Calculated properties

monoclinic In2AlGaTe4 (C2); DFT-PBEsol; cell volume 514.5 Å³; number of formula units Z 2
rhombohedral MgFe6Ge4 (R-3m); DFT (r2SCAN); cell volume (hexagonal axes) 447.5 Å³; number of atoms in the cell 33
LiAlSe2O8 (C2/m); DFT (r2SCAN); cell volume (24 atoms) 277.5 Å³; volume per atom 11.56 Å³
monoclinic Mg4Ti15ReN20 (P2/m); DFT (r2SCAN); cell volume (Z = 1) 380.4 Å³
AgMo3Te3 (P63/m); r2SCAN+rVV10; cell volume 356.0 Å³; number of formula units Z 2
tetragonal LiAgScAlS4 (I-4); DFT (r2SCAN); cell volume (Z = 2) 351.1 Å³; volume per atom 21.94 Å³
orthorhombic Cs2MgBr4 (Pnma); r2SCAN+rVV10; cell volume 1070 Å³; number of atoms in the cell 28
trigonal TiCo5Bi (P-3); DFT (r2SCAN); cell volume (Z = 8) 807.0 Å³; volume per atom 14.41 Å³